DFT results

| formula | space group | system | method | mobility of electrons at 900 K by AMSET [cm²/(V s)] | mobility of electrons at 900 K by AMSET along the second-best axis [cm²/(V s)] | share of polar phonons in the pure crystal's scattering of electrons at 900 K [%] | rate at which polar phonons scatter electrons in the pure crystal at 900 K [per ps] | mobility with 10¹⁹ electrons per cm³ at 900 K by AMSET [cm²/(V s)] | conductivity with 10¹⁹ electrons per cm³ at 900 K by AMSET [S/cm] |
|---|---|---|---|---|---|---|---|---|---|
| Be₄CdTe₅ | No. 82 | temperature: 900, bands: hse06, carriers: electrons, doping: 19 | AMSET without the carriers' screening of phonons (r2SCAN's bands fitted to HSE06's, with spin-orbit coupling) | 28 | 26 | 88 | 106.1 | 22 | 36 |